{"formula": "monoclinic PtSe4Sn", "sg": "#10", "case": "at 300 K", "xc": "r2SCAN+rVV10", "frequency below which heat is carried (50%) [cm-1]": 56, "frequency below which heat is carried (90%) [cm-1]": 109}
{"formula": "monoclinic Al2Ga2GeO8", "sg": "#12", "case": "at 300 K", "xc": "r²SCAN", "frequency below which heat is carried (50%) [cm-1]": 89, "frequency below which heat is carried (90%) [cm-1]": 262}
{"formula": "triclinic GaS2", "sg": "#2", "case": "at 300 K", "xc": "r2SCAN+rVV10", "frequency below which heat is carried (50%) [cm-1]": 55, "frequency below which heat is carried (90%) [cm-1]": 123}
{"formula": "orthorhombic dilithium cuprate (Li2CuO2)", "sg": "#71", "case": "at 300 K", "xc": "r²SCAN", "frequency below which heat is carried (50%) [cm-1]": 106, "frequency below which heat is carried (90%) [cm-1]": 267}